Formula	Space group	Method	Result
La$_{2}$NiAlO$_{6}$	P4/mmm	DFT (PBEsol)	unit cell volume 107.8 Å³; number of atoms in the cell 10; volume per atom 10.78 Å³
Y$_{3}$Sc$_{2}$InN$_{6}$	Pmm2	DFT (PBEsol)	unit cell volume (12 atoms) 155.8 Å³
PdPb$_{2}$	I4/mcm	r2SCAN meta-GGA	cell volume (12 atoms) 284.4 Å³; volume per atom 23.70 Å³
SnSi	Imm2	r2SCAN+rVV10	cell volume 226.8 Å³; number of formula units Z 4